Crystal & Space group & Case & Method & Remark & Result \\
\hline
Sc2HfVO & P4/mmm & - & PBEsol+DMFT & not the ground state & γ 43.045 mJ/(mol K²) \\
Zr3Ti2Si3 & P63/mcm & - & PBEsol, harmonic, at constant volume & - & harmonic lattice specific heat at 298 K computed with the PBEsol functional 176.8 J/(mol K) \\
glassy 55Al2O3·29La2O3·16Nb2O5 & - & - & r2SCAN+rVV10 & a learned potential made the glass & vibrational contribution to the entropy at 300 K 2.20 k_B per atom; vibrational zero-point energy 76.3 meV atom⁻¹ \\
KSbB2O6 & No. 9 & - & r2SCAN, harmonic & - & upper bound over lower bound of the lowest forbidden phonon frequency range (DFT-r2SCAN, 1 if there is none) 1.06; zero-point vibrational energy (ZPVE) from the r2SCAN meta-GGA 97.9 meV atom⁻¹; r2SCAN vibrational entropy at 298 K 170 J/(mol K) \\
Sr3LaAg4 & No. 123 & - & r²SCAN & - & distance to the convex hull 44 meV atom⁻¹; cohesive energy E_c 2.84 eV per atom; DOS at the Fermi level 0.86 per eV per atom; Sommerfeld constant without mass enhancement 16.16 mJ/(mol K²); mass per unit volume 5.92 g/cm^3 \\
Ca2Co4B4ON & No. 65 & +1.2% uniaxial strain along [100] & PBEsol+DMFT & - & γ 23.78 mJ/(mol K²) \\
glassy Hf0.54Zr0.46O0.8N0.8 & - & - & r2SCAN+rVV10 & a learned potential made the glass & vibrational contribution to the entropy at 300 K 2.39 k_B per atom; vibrational zero-point energy 68.0 meV atom⁻¹ \\
TaFeRh2 & No. 123 & - & r²SCAN & - & distance to the convex hull 16 meV atom⁻¹; cohesive energy E_c 6.33 eV per atom; DOS at the Fermi level 0.41 per eV per atom; Sommerfeld constant without mass enhancement 3.84 mJ/(mol K²); mass per unit volume 12.93 g/cm^3; formation energy with SOC -0.461 eV per atom \\